RbLaIn₂Br₆ (space group R3); DFT (r2SCAN); lowest optical phonon at the zone centre (negative if imaginary) 31.69 cm⁻¹; mean electronic relative permittivity 3.404; long-wavelength refractive index (mean over directions) 1.845; birefringence (extraordinary less ordinary index) -0.035